Calculated properties

Q: What does r2SCAN meta-GGA give for Hf2ZrFe9 in R-3m, rhombohedral?
A: The ρ × λ (worst axis) is 23.3 ×10⁻¹⁶ Ω m² and the spin polarization P of the electric current is 13 %.